Q: What does PBE0 give for InGaO3 (R3c) (-0.75% biaxial strain in the (0001) plane)?
A: The calculated smallest direct gap is 4.279 eV.
In experiments on unstrained InGaO3 (β-Ga2O3 type, C2/m), the band gap is 3.3 eV (approximate).

Task: estimate the r2SCAN result for Mg2NF (I41/amd).
Answer: net magnetic moment 0.00 μB/atom

Q: What does r2SCAN give for the Mössbauer signal from 119Sn nuclei in tetragonal BaIrSnGe (P4/nmm, No. 129)?
A: The isomer shift against CaSnO3 or SnO2 (Sn) is 2.29 mm/s, the quadrupole splitting (Sn) is 0.97 mm/s, the field gradient Vzz (Sn) is -11.7 ×10²¹ V/m² and the field gradient's asymmetry (Sn) is 0.00.

Q: What does r2SCAN+rVV10 give for Ba2Pd3SnSb4 (P-4m2)?
A: The permittivity at 633 nm (ε1) is 1.8 and the permittivity at 633 nm (ε2) is 14.

Task: estimate the HSEsol result for orthorhombic SrLaIr (Cmcm, No. 63).
Answer: lowest optical phonon at the zone centre (negative if imaginary) 27.72 cm⁻¹

Q: What does HSE06 give for the (Sn_Zn–Sn_Zn) defect complex in wurtzite zinc(II) oxide?
A: The metastable transition level above valence band (+3/+2) is 1.49 eV and the metastable transition level below conduction band (+3/+2) is 1.04 eV.

Task: estimate the r2SCAN + spin-orbit coupling result for p-type conduction in orthorhombic potassium cadmium fluoride.
Answer: highest power factor over relaxation time (300 K) 35 ×10¹⁰ W/(m K² s), highest power factor over relaxation time (600 K) 63 ×10¹⁰ W/(m K² s) and highest power factor over relaxation time (900 K) 82 ×10¹⁰ W/(m K² s)

Task: estimate the r2SCAN result for rhombohedral Na4SmDy3S8 (R-3m, No. 166) (remark: 4f levels left out).
Answer: calculated band gap 2.62 eV